First-principles data

crystal & space group & system & theory & remark & result \\
\hline
Al2Pd5Y & I4/mmm, No. 139 & - & DFT-PBEsol & - & density of electronic states g(E) within roughly 0.2 eV on either side of the Fermi level 0.255 states/eV per atom \\
AlGaMgO4 & R3m, No. 160 & same cell size and shape as MgInAlO4 & DFT-PBEsol & - & theoretical Eg (direct) 2.265 eV \\
ZnTe & Cmcm & - & r2SCAN+rVV10 & has imaginary modes & lowest phonon frequency ω_min (imaginary shown as negative) -78 cm⁻¹; high-frequency edge of the phonon DOS 165 cm⁻¹ \\
GaZn2Sr4 & R-3m, No. 166 & - & DFT-r2SCAN & - & average partial charge on strontium by Bader partitioning 1.18 e; average partial charge on zinc by Bader partitioning -1.57 e; average partial charge on gallium by Bader partitioning -1.57 e \\